First-principles data

crystal; symmetry; system; theory; remark; result
Ir2FeMn; I-4m2, no. 119; -; PBEsol+DMFT; -; "largest persistent d-electron local moment in the paramagnet 2.713 μB; highest instantaneous on-site magnetic moment of the d electrons 3.148 μB"
SnInCd2; P21/m, no. 11; -; DFT-LDA; -; atomic volume 23.2 Å^3/atom
Cu2GeTe3 (010) [Imm2] on an InGaZnO4 (11-20) [R3m] substrate; -; -; r2SCAN+rVV10; this method failed a lab check: work of separation; work of separation W_sep 0.517 J/m²
TaAs (001) [I41md] on a GaP (100) [F-43m] substrate; -; -; r2SCAN+rVV10; -; d_min (film–substrate) 2.38 Å
Cd6Ni3RhCo2; Immm, no. 71; keeping the Co2RhNi3Zn6 lattice; r2SCAN meta-GGA; -; lowest ω_opt(Γ) (< 0 if imaginary) 66.77 cm⁻¹
NiRb2As2; Cmcm, no. 63; -; r2SCAN+rVV10; -; atomic volume 28.1 Å^3/atom
La2Ca3BaN4; Pm, no. 6; -; r2SCAN+D3(BJ); -; "density 4.228 g/cc; average nearest-neighbour interatomic distance 2.504 Å; lattice parameter a 6.427 Å; unit-cell parameter b 3.703 Å; lattice parameter c 9.999 Å; conventional-cell β 102.5 deg"
VAlIn2O6; R3, no. 146; temperature: 600 K; r2SCAN+U; -; "lattice thermal conductivity (κl) along [100] 4.1 W/mK; lattice thermal conductivity κl in the b direction 4.1 W/mK; κL along c 4.3 W/mK"